rhombohedral PbLiRb2F6 (R-3m)
functional: r2SCAN + spin-orbit coupling
r2SCAN E_g w/ SOC: 1.71 eV

cubic CaSiCl6 (Fm-3m)
functional: DFT-LDA
remark: doubtful
directional harmonic mean hole mass ⟨1/m_h*⟩⁻¹: 1.518 m_0

Cr2IrPt (Pmm2)
functional: r²SCAN
largest sphere-integrated spin magnetisation: 2.82 μB

trigonal Sc2CaSe3 (P-3m1)
functional: r2SCAN, for the best-conducting or the mean polarisation
lowest plasmon energy (best-conducting or mean polarization): 2.05 eV

LuPrO3 perovskite, 300 K
functional: r²SCAN
κ_L along a in a single 100 nm grain: 1.9 W/m·K
lattice contribution to the thermal conductivity along b within one grain of size 100 nm: 1.9 W/m·K
phonon thermal conductivity in the c direction inside one 100 nm grain: 1.8 W/m·K

CsSbSe2 (P21/c), on the r2SCAN+rVV10 structure
functional: G0W0 from PBE
theoretical direct gap E_g^dir: 2.42 eV

tetragonal Nb2CaLiO6F (I-4m2)
functional: r²SCAN
formation energy per atom: -3.06 eV atom⁻¹

monoclinic Sb2(SO4)3 (antimony(III) sulfate) (P2_1/c), Co_Sb, reduced coordinates (0.35, 0.06, 0.78), position 4e
functional: r2SCAN with HSE06 band edges
remark: further charges may be stable
number of unpaired electrons in the +1 charge state: 5
number of unpaired electrons in the 0 charge state: 4
number of unpaired electrons in the -1 charge state: 3

monoclinic PtPd3Y4 (Pm)
functional: r²SCAN
g(E_F): 0.63 per eV per atom

SrIn2Se4 (Fddd), Se vacancy, site 32h at 0.0 0.09 0.5, in the growth that favours it most
functional: r2SCAN+rVV10 with HSE06 band edges
remark: further charges may be stable
formation energy E_f of the defect with charge +2 for a Fermi level at the top of the valence band: -0.76 eV
formation energy E_f of the defect with charge +1 for a Fermi level at the top of the valence band: 0.63 eV
formation energy E_f of the defect with charge 0 for a Fermi level at the top of the valence band: 1.46 eV
formation energy E_f of the defect with charge -1 for a Fermi level at the top of the valence band: 3.81 eV
formation energy E_f of the defect with charge -2 for a Fermi level at the top of the valence band: 6.41 eV

Y3WO7 (Cmcm)
functional: r2SCAN+U
net spin moment: 0.09 μB per atom

bixbyite indium(III) oxide, (Sn_In–V_In) defect complex
functional: HSE
remark: the host may rearrange around Sn_In–v_In(+2); shallow levels aren't counted
highest thermodynamically stable charge state: 2 e

a-Si0.53B0.36Zr0.11O1.82
functional: r2SCAN+rVV10
remark: a learned potential made the glass; the cells have voids
harmonic phonon specific heat at 100 K: 0.266 J/(g K)
harmonic phonon specific heat at 150 K: 0.402 J/(g K)
harmonic phonon specific heat at 200 K: 0.519 J/(g K)
harmonic phonon specific heat at 250 K: 0.618 J/(g K)
harmonic phonon specific heat at room temperature: 0.703 J/(g K)
harmonic phonon specific heat at 400 K: 0.835 J/(g K)

Sr4CuO5 (P42/mmc)
functional: r²SCAN
largest atom-resolved magnetic moment: 0.47 μB
saturation magnetic polarisation J_s: 0.00 T
energetic preference for ferromagnetism over the lowest-lying alternative ordering: -93 meV per magnetic atom

monoclinic Cu2Ni4Y3 (C2/m)
functional: r²SCAN
450 nm reflectance: 55 %
550 nm reflectance: 58 %
633 nm reflectance: 59 %
650 nm reflectance: 59 %

orthorhombic FeTb3B7 (Cmcm)
functional: r²SCAN
stiffness coefficient c11: 337 GPa
stiffness coefficient c12: 85.0 GPa
stiffness coefficient c13: 85.3 GPa
stiffness coefficient c22: 327 GPa
stiffness coefficient c23: 82.5 GPa
stiffness coefficient c33: 351 GPa